formula  space group  case  functional  result
SrCu6Al6  Immm  -  DFT-r2SCAN  formation energy from the elements -0.27 eV atom⁻¹
Ti2NiZn3  P6/mmm  -  DFT-r2SCAN  imaginary dielectric function ε_2 (interband only) at 0.5 eV 50; imaginary dielectric function ε_2 (interband only) at 0.75 eV 42; imaginary dielectric function ε_2 (interband only) at 1 eV 38; imaginary dielectric function ε_2 (interband only) at 1.25 eV 33; imaginary dielectric function ε_2 (interband only) at 1.5 eV 29; imaginary dielectric function ε_2 (interband only) at 2 eV 20
Rb2TiCl4Br2  I4/mmm  (100) surface, 7.1 Å film  DFT (LDA)  surface IP 6.77 eV
IrBeB3  Pmn21  -  DFT-r2SCAN  net magnetic moment μ 0.00 Bohr magnetons per atom
MgAu2F8  C2/m  (110) surface, ending in F over AuF, from the bulk band edges  DFT-HSE06  E_vac − E_CBM 6.90 eV
LaPtSbO6  P312  -  DFT-r2SCAN  Fröhlich coupling constant α for electrons 4.80; E_b (electron polaron) 247 meV; electron-polaron mass m_pol 12 m₀; effective longitudinal optical phonon frequency 48 meV
Ga2AlAs2Bi  P3m1  in the Ga2AlAs2Sb lattice  DFT-r2SCAN  elastic stiffness coefficient c44 27.89 GPa; Poisson's ratio (Hill) 0.278; isotropic aggregate V_P 4.467 km s⁻¹; speed of sound (shear waves, polycrystal) 2.478 km s⁻¹; elastic Debye temperature θ_D 281.4 K
Zr5C3N2  R-3m  (10-110) surface  RPBE  O adsorption energy (RPBE) -0.094 eV
Hf2InTe4  P2/m  -  HISS  electronic density of states near the Fermi level (within about 0.2 eV) 0.323 states/eV per atom
MoNi3  P63/mmc  -  MACE-MPA-0 (machine-learned potential)  shear modulus (VRH average) 87.54 GPa; Hill-averaged Young's modulus 229.9 GPa; elastic stiffness coefficient c11 327.4 GPa; elastic stiffness coefficient c12 144.3 GPa; elastic stiffness coefficient c13 139.6 GPa; elastic stiffness coefficient c33 345.4 GPa
TmBr2F  Immm  -  r2SCAN+rVV10 shifted to the HSE06 gap  RI at 589 nm (along a) 1.91; n_b(589 nm) 1.67; n_c(589 nm) 1.85
KBaSrYTi4O12  Imm2  -  DFT-HSE06  computed band gap E_g 3.77 eV
CsK2Fe8Te8  Immm  -  DFT-r2SCAN  density 5.06 g/cc; energy relative to competing phases 38 meV/atom; atomization energy per atom 3.46 eV atom⁻¹; density of states at the Fermi level 0.33 per eV per atom
titanium(III) oxyfluoride  P41212  -  DFT-HSE06  largest sphere-integrated Ti moment magnitude 0.67 μB
BiCr2GeO8  Cmmm  -  r2SCAN+U  small-sphere absorption in water over the 400–700 nm range 5.9 μm²/μm³; small-sphere absorption in water over the 700–1350 nm range 3.0 μm²/μm³
Ge2Te3  C2  scheme: MBD-FI, parts: layers  HSE06+MBD-FI (on r2SCAN's structures)  exfoliation energy at the HSE06+MBD-FI level 12.7 meV/Å²
AlNbO4  P2/c  at 600 K  DFT-r2SCAN  lattice contribution to the thermal conductivity parallel to a 5.5 W/mK; b-axis lattice thermal conductivity 3.5 W/mK; κ_ph ∥ c 6.0 W/mK
NiTi3Sn2(PO4)6  R3  -  r2SCAN+U and HSE06  electronic dielectric constant 3.46; ionic dielectric constant ε_ion 8.98; refraction index 1.86; birefringence δ 0.033; below-gap reflectance 0.090; electronic polarizability volume 50.2 Å³ per formula unit
Pd2Cu3  P4/m  -  DFT-r2SCAN  rigidity modulus 52 GPa; Young's modulus 142 GPa
Hf2ZrPd4Sb4  I-42m  electrons  HSE06 + spin-orbit coupling  Seebeck coefficient S at T = 900 K and doping concentration 1e+18 cm⁻³ -453 μV/K; Seebeck coefficient S at T = 900 K and doping concentration 1e+19 cm⁻³ -513 μV/K; Seebeck coefficient S at T = 900 K and doping concentration 1e+20 cm⁻³ -324 μV/K; Seebeck coefficient S at T = 900 K and doping concentration 1e+21 cm⁻³ -149 μV/K
YNbPd2Sn2  Pmn21  -  DFT-r2SCAN  volume per atom 21.8 Å3/atom
Sr2AgSi3  Fmmm  -  DFT-r2SCAN  small-sphere absorption in water over the 400–700 nm range 10 μm²/μm³; small-sphere absorption in water over the 700–1350 nm range 6.0 μm²/μm³
Rb3Rh2Br9  P63/mmc  -  DFT-HSE06  computed band gap E_g 2.52 eV
Ba2V2F11  P32  -  r2SCAN+U  saturation magnetic polarisation J_s 0.13 T